Computed values

Within PBEsol+DMFT, B₂CoPd (P2₁/c) (under uniaxial strain of +2% in the [010] direction) is found to have a γel of 7.704 mJ/(mol K²). Within PBEsol+DMFT, FeHZr (Pmma) is found to have a γel of 14.898 mJ/(mol K²). CoInAl2 (Cmcm) was studied in PBEsol+DMFT, where its γel equals 4.700 mJ/(mol K²). Within PBEsol+DMFT, Co₆NbNi₅ (Cmmm) is found to have a γel of 153.0 mJ/(mol K²). Within PBEsol+DMFT, HfN₆TiZr₄ (P4mm) is found to have a γel of 11.38 mJ/(mol K²). Within PBEsol+DMFT, Ti4MnMoNi2 (P4/mmm) is found to have a γel of 20.080 mJ/(mol K²). PtRuScZr (F4̄3m) was studied in PBEsol+DMFT, where its γel equals 7.028 mJ/(mol K²). Co2AlRu3Cu2 (I4mm) was studied in PBEsol+DMFT, where its γel equals 46.360 mJ/(mol K²). Within PBEsol+DMFT, Hf₃NV (Pm3̄m) is found to have a γel of 14.590 mJ/(mol K²). Within PBEsol+DMFT, Ag₂CoCu₂ (I4/mmm) ((001)-plane biaxial strain: +2%, cell clamped out of plane) is found to have a γel of 57.55 mJ/(mol K²). Within PBEsol+DMFT, CoGa₅Sc (P4/mmm) is found to have a γel of 5.124 mJ/(mol K²). Within PBEsol+DMFT, Co₃Ga₂Ni (P3̄m1) (at the lattice parameters of Rh₃NiGa₂) is found to have a γel of 65.82 mJ/(mol K²). VCrIr3Mn3 (P-6m2) was studied in PBEsol+DMFT, where its γel equals 40.136 mJ/(mol K²). Within PBEsol+DMFT, the (110) face of Pd₂TaZn (P4/mmm) (4.0 Å thick) is found to have a γel of 9.216 mJ/(mol K²). Within PBEsol+DMFT, A15 Mo3Al (Pm-3n) (-2% uniaxial strain along [111]) is found to have a γel of 4.408 mJ/(mol K²). Within PBEsol+DMFT, χ-Co₃W (-1.2% isotropic strain within the (0001) plane) is found to have a γel of 16.516 mJ/(mol K²).